DFT results

* beta-MnO₂ in P4₂/mnm: TASK magnetic moment per formula unit 0.00 μB
* HoMn₂Ge₂ in I4/mmm: r²SCAN (remark: 4f moments left out) magnetic moment per formula unit 0.00 μB